SrLa12Sn2TcO24 (space group P1) | DFT (r2SCAN) | unit cell volume (Z = 1): 697.6 Å³ | volume per atom: 17.44 Å³